Simulation summary

crystal & symmetry & theory & ΔH$_{f}$ [eV per atom] \\
\hline
SrAg$_{6}$O$_{8}$ & C2/m & r2SCAN & -0.51 \\